DFT results

Calculations on K4TiSe4 (Pnma) with r2SCAN+rVV10 yield a heat of formation of -1.45 eV atom⁻¹. Calculations on Hg3(SO4)S2 (R3m) with rev-vdW-DF2 yield a calculated electronic band gap of 1.65 eV. Calculations on cubic PdSbAs (P213, No. 198) with r2SCAN+rVV10 yield a heat of formation of -0.35 eV atom⁻¹. With the Bethe-Salpeter equation (on r2SCAN's bands), we obtain for K2AgVS4 (Fddd) a total oscillator strength of the first bright excitonic transition of 0.12 per nm³, an E(S_1) − E(T_1) of 148.3 meV, an oscillator strength f of the lowest-energy bright exciton, maximized over light polarization of 0.4 per nm³, an E_b^BSE (lowest singlet exciton) of 0.949 eV, an energy separation from S_1 to the first bright excitonic state of 269 meV and a splitting between the lowest singlet and the first non-dark singlet of 235 meV. With r2SCAN+U, we obtain for orthorhombic V2O5 (Fdd2, No. 43) a ρ_calc of 2.38 g/cc. Experimentally, V2O5 (Pmmn) has a density of 3.357 g/cm³. Calculations on monoclinic EuZrP2O8 (C2/m, No. 12) with r2SCAN yield a heat of formation of -3.02 eV atom⁻¹. Calculations on tetragonal SnHfSr2O6 (P4/m, No. 83) (-1% biaxial strain in the (001) plane) with HSE06@PBE yield a calculated minimum direct band gap of 5.960 eV. Calculations on orthorhombic AuLa2 (Cmc21, No. 36) with r2SCAN yield a ρ_calc of 8.21 g/cc, an energy relative to competing phases of 34 meV/atom, an energy of cohesion of 4.36 eV atom⁻¹ and a N(E_F) of 1.01 per eV per atom. Calculations on monoclinic FeDyGe2 (P21/m, No. 11) with r2SCAN (remark: 4f moments left out) yield a largest local moment of 1.75 Bohr magnetons, a μ_0M of 0.00 T, a spin polarization ratio at the Fermi energy (absolute value) of 0.0 % and an energy advantage of parallel spin alignment over the best alternative arrangement of -68 meV per magnetic atom. Calculations on Nb3Si (Pnma) with r2SCAN yield a heat of formation of -0.42 eV atom⁻¹. Calculations on tetragonal SnNbMn2 (P42/mmc, No. 131) with r2SCAN yield a ρ_calc of 7.75 g/cc, an energy relative to competing phases of 75 meV/atom, an energy of cohesion of 4.08 eV atom⁻¹ and a N(E_F) of 0.67 per eV per atom. With r2SCAN, we obtain for rhombohedral VAgO3 (R-3, No. 148) a ρ_calc of 5.79 g/cc and an energy of cohesion of 5.04 eV atom⁻¹. As measured, VAgO3 (orthorhombic) has a density of 5200 kg/m³.